DFT results

formula & space group & system & method & remark & result \\
\hline
Hf$_2$N$_2$S & P$\bar{3}$m1 & missing hafnium atom ($\mathrm{v_{Hf}}$) & r²SCAN with HSE06 band edges & - & zero phonon line (electron capture at charge -3) 0.94 eV; relaxation energy (electron capture at charge -3) 0.61 eV; mean phonon energy (electron capture at charge -3) 43 meV; lower bound on the Huang Rhys factor (electron capture at charge -3) 14.1; classical barrier to nonradiative capture (electron capture at charge -3) 0.05 eV \\
Ba$_6$Te$_3$SeS$_2$ & C2/m & missing tellurium atom ($\mathrm{v_{Te}}$), site 2a: 0 0 0 & r²SCAN+rVV10 with HSE06 band edges & further charges may be stable & zero phonon line (hole capture at charge +1) 1.35 eV; relaxation energy (hole capture at charge +1) 0.59 eV; mean phonon energy (hole capture at charge +1) 14 meV; lower bound on the Huang Rhys factor (hole capture at charge +1) 42.6; classical barrier to nonradiative capture (hole capture at charge +1) 0.25 eV; emission peak if radiative (hole capture at charge +1) 0.76 eV \\
α-SnS & Pnma & F on S's site & r²SCAN+rVV10 with HSE06 band edges & further charges may be stable & zero phonon line (hole capture at charge -1) 0.91 eV; relaxation energy (hole capture at charge -1) 0.36 eV; mean phonon energy (hole capture at charge -1) 15 meV; classical barrier to nonradiative capture (hole capture at charge -1) 0.21 eV; emission peak if radiative (hole capture at charge -1) 0.55 eV; emission width at 300 K (hole capture at charge -1) 0.33 eV \\
4H-SiC & - & missing silicon atom ($\mathrm{v_{Si}}$), site 2a: 0 0 0 & HSE06 & - & zero phonon line (electron capture at charge +2) 1.76 eV; relaxation energy (electron capture at charge +2) 0.33 eV; mean phonon energy (electron capture at charge +2) 95 meV; lower bound on the Huang Rhys factor (electron capture at charge +2) 3.5; classical barrier to nonradiative capture (electron capture at charge +2) 1.55 eV; emission peak if radiative (electron capture at charge +2) 1.43 eV \\